Q: What does r2SCAN+rVV10 give for tetragonal HgCuPCl [I4/mmm]?
A: The volume is 21 Å³/atom.

Q: What does r2SCAN+rVV10 give for the tantalum nitride (100)–antimonene monolayer interface (remark: the sheet didn't stay whole)?
A: The out-of-plane spacing between the 2D layer and the electrode is 2.80 angstrom, the work function Φ of the contact is 3.14 eV and the vacuum level change (sheet-covered minus bare surface) is 0.871 eV.